{"formula": "Sr4AgF10", "sg": "R-3m, rhombohedral", "case": "(01-18) face, terminated by F over Sr, from the bulk band edges", "xc": "DFT (r2SCAN)", "surface electron affinity [eV]": 5.7}